Computed values

| formula | space group | system | theory | remark | WF [eV] |
|---|---|---|---|---|---|
| SrLaPt2 (100) | Amm2, orthorhombic | top layer LaPt, then SrPt | r2SCAN meta-GGA | - | 3.14 |
| Ta4GaSi (201) | P4/mcc, tetragonal | - | r2SCAN meta-GGA | - | 3.99 |
| PdNi2Al3 (101) | P4/mmm, tetragonal | 5.5 Å thick film | HISS | - | 4.50 |
| YUPd6 (111) | P4/mmm, tetragonal | - | r2SCAN meta-GGA | - | 3.79 |
| MgHf2Pt2 (201) | P4/mbm, tetragonal | top layer Pt, then Hf | r2SCAN meta-GGA | - | 3.93 |
| FeCu2Al7 (100) | P4/mnc, tetragonal | top layer Cu, then 2 Al | r2SCAN meta-GGA | - | 4.53 |
| NbPd | - | (100)-oriented film, ~9 Å thick, indexed on the ordered crystal's axes | DFT-LDA | - | 4.73 |
| MgAgIn (210) | F-43m, cubic | - | r2SCAN meta-GGA | - | 3.95 |
| TbCr4Al8 (100) | I4/mmm, tetragonal | top layer Al, then Al and 4 Cr | r2SCAN meta-GGA | - | 4.57 |
| Sc3RhGaAl2Sn2 | Amm2 | (010) surface, 12.0 Å film | HSE06 hybrid DFT | - | 3.75 |
| Nb4ZnSnC2 (11-20) | P-6m2, hexagonal | 7.9 Å thick film | DFT (PBEsol) | - | 3.77 |
| SrCe2O4 | Cmcm | (001) surface | r2SCAN meta-GGA | - | 2.68 |
| Gd2Tl (10-10) | P63/mmc, hexagonal | top layer GdTl, then GdTl | r2SCAN meta-GGA | - | 3.40 |
| Ti2MnGa (100) | P4/mmm, tetragonal | top layer half a layer of Ti, then MnGa | r2SCAN meta-GGA | - | 3.55 |
| Ti2TaMn3 (101) | P4/mmm, tetragonal | 11.3 Å thick film | DFT (PBEsol) | doubtful | 3.89 |
| Er2NiAs2 | P63/mmc | (10-14) surface, ending in As over Er | r2SCAN meta-GGA | - | 3.46 |
| CaMg4Zn (012) | Pmma, orthorhombic | - | DFT (PBEsol) | - | 3.57 |
| AgRuTe4 (111) | P2/m, monoclinic | - | r2SCAN meta-GGA | - | 5.00 |
| CaNi2Si2 (103) | I4/mmm, tetragonal | spin-unpolarized | r2SCAN meta-GGA | - | 3.83 |
| TaCoAs2 | P63/mmc | (11-23) surface, no spin | r2SCAN meta-GGA | - | 4.89 |
| BaTa4O6 (101) | P4/mmm, tetragonal | top layer TaO2, then TaO2 and BaTa | r2SCAN meta-GGA | - | 3.51 |
| Al5Se8 | F-43m | (100) surface | DFT (PBEsol) | - | 5.68 |
| Zr5CuSb3 (0001) | P63/mcm, hexagonal | - | r2SCAN meta-GGA | - | 3.26 |
| La2Al2I (10-10) | P63/mmc, hexagonal | top layer half a layer of La, then Al2I | r²SCAN+rVV10 | - | 3.11 |